Simulation summary

DFT-r2SCAN run on LaPd5Al2 intermetallic in I4/mmm finished: distance between the nearest palladium and aluminum atoms = 2.56 angstrom, distance between the nearest lanthanum and palladium atoms = 2.96 angstrom